Compound & Space group & Functional & Remark & Magnetic moment per formula unit [μB] \\
\hline
cesium thallium chromium fluoride (Cs$_2$TlCrF$_6$) & Fm-3m & LDA+U & other calculations of this phase find no net moment & 3.0 \\
V$_4$C$_2$N & Pnma & r²SCAN & the magnetic order is undecided & 0.26 \\